{"formula": "monoclinic PtCaAs2", "sg": "P2/m, #10", "xc": "r2SCAN", "volume-normalised absorption cross-section of a small spherical particle in water over 400–700 nm [μm²/μm³]": 12, "volume-normalised absorption cross-section of a small spherical particle in water over 700–1350 nm [μm²/μm³]": 3.2}
{"formula": "orthorhombic Ti5C4O", "sg": "Immm, #71", "xc": "r2SCAN", "volume-normalised absorption cross-section of a small spherical particle in water over 400–700 nm [μm²/μm³]": 11, "volume-normalised absorption cross-section of a small spherical particle in water over 700–1350 nm [μm²/μm³]": 10}
{"formula": "cubic ZnRhCoNb", "sg": "F-43m, #216", "xc": "r2SCAN", "volume-normalised absorption cross-section of a small spherical particle in water over 400–700 nm [μm²/μm³]": 7.6, "volume-normalised absorption cross-section of a small spherical particle in water over 700–1350 nm [μm²/μm³]": 3.3}
{"formula": "hexagonal Pb3Pt2NiY3", "sg": "P-62m, #189", "xc": "r2SCAN", "volume-normalised absorption cross-section of a small spherical particle in water over 400–700 nm [μm²/μm³]": 13, "volume-normalised absorption cross-section of a small spherical particle in water over 700–1350 nm [μm²/μm³]": 4.0}
{"formula": "hexagonal GaNi3B", "sg": "P63/mmc, #194", "xc": "r2SCAN", "volume-normalised absorption cross-section of a small spherical particle in water over 400–700 nm [μm²/μm³]": 20, "volume-normalised absorption cross-section of a small spherical particle in water over 700–1350 nm [μm²/μm³]": 6.2}
{"formula": "MgAlC", "sg": "R-3m", "xc": "r2SCAN+rVV10", "volume-normalised absorption cross-section of a small spherical particle in water over 400–700 nm [μm²/μm³]": 18, "volume-normalised absorption cross-section of a small spherical particle in water over 700–1350 nm [μm²/μm³]": 11}
{"formula": "orthorhombic AlCu2SrSi", "sg": "Imm2, #44", "xc": "r2SCAN", "volume-normalised absorption cross-section of a small spherical particle in water over 400–700 nm [μm²/μm³]": 17, "volume-normalised absorption cross-section of a small spherical particle in water over 700–1350 nm [μm²/μm³]": 7.1}
{"formula": "PdPtGa4", "sg": "P4/mmm", "xc": "r2SCAN", "volume-normalised absorption cross-section of a small spherical particle in water over 400–700 nm [μm²/μm³]": 26, "volume-normalised absorption cross-section of a small spherical particle in water over 700–1350 nm [μm²/μm³]": 1.7}